{"compound": "rhombohedral Ca-Gd-Cu-Al compound CaGd2Cu2Al7", "space_group": "R-3m", "method": "r2SCAN meta-GGA", "Ca-3d N(EF) per eV per Ca atom": 0.32, "Gd-5d N(EF) per eV per Gd atom": 0.69, "Gd-4f N(EF) per eV per Gd atom": 0.032, "Cu-3d N(EF) per eV per Cu atom": 0.062, "Al-3p N(EF) per eV per Al atom": 0.23}
{"compound": "tetragonal Ti-Ag-Zn compound TiAg3Zn12", "space_group": "P4/mmm", "method": "r2SCAN meta-GGA", "ε′(633 nm)": -17, "ε2 at 633 nm": 33}